Computed values

compound, space group, case, functional, remark, result
Hf₃ZrSe₃Te₅, P3m1, at a pressure of 2 GPa, optPBE-vdW, -, calculated E_gap 0.00 eV
As substituting for Si at the β-Si₃N₄/Si(111) interface, -, sheet concentration of 1.95×10¹⁴ atoms/cm², DFT-r2SCAN, another sort of site lies lower; an idealized interface; this method failed its lab check, "substitutional impurity energy on the Si site in bulk β-Si₃N₄, relative to the main interface site 5.93 eV; substitutional impurity energy on the N site in bulk β-Si₃N₄, relative to the main interface site 3.36 eV"
U2SbAsSe2, P21/m, 2 + 2 superlattice, DFT-HSE06, -, electronic DOS in a window of about ±0.4 eV centered on the Fermi energy 0.352 states/eV per atom; spin polarisation near the Fermi level 53.10 %; largest atomic spin magnetic moment 2.490 μ_B
Fe₂SeS₂, C2/m, -, r²SCAN+rVV10, -, theoretical density 4.40 g/cm3; decomposition energy (negative if stable) 89 meV atom⁻¹; cohesive energy of the solid 4.15 eV per atom; electronic density of states at the Fermi level N(E_F) 0.06 per eV per atom
Ba₂Ni₂Al, C2/c, -, DFT-r2SCAN, -, single-crystal elastic constant C46 4.8 GPa
Zn₀.₈₁₂₅Cd₀.₁₈₇₅S₀.₁₂₅Te₀.₈₇₅/ZnₓCd₁₋ₓSe (x = 0.125) interface (substrate: Zn₀.₁₂₅Cd₀.₈₇₅Se(001)), -, -, HSE06 + SOC, -, conduction band lineup (second layer measured from the first layer) -1.039 eV; valence band lineup (first layer measured from the second layer) 0.755 eV; calculated bandgap of the first layer 1.734 eV; calculated bandgap of the second layer 1.450 eV
Mn5Si3-type Y₅Si₃(0001) deposited on rhombohedral PdCoO₂(0001), -, -, r²SCAN+rVV10, -, work of separation (WoS) 4.93 J/m²; shortest interatomic distance across the interface 2.16 Å; CPD -5.48 eV
Mg₃NF₃, Pm3̄m, p-type conduction, HSE06 + SOC, -, "S (600 K, doping 1e+18 cm⁻³) 771 μV K⁻¹; S (600 K, doping 1e+19 cm⁻³) 572 μV K⁻¹; S (600 K, doping 1e+20 cm⁻³) 376 μV K⁻¹; S (600 K, doping 1e+21 cm⁻³) 194 μV K⁻¹"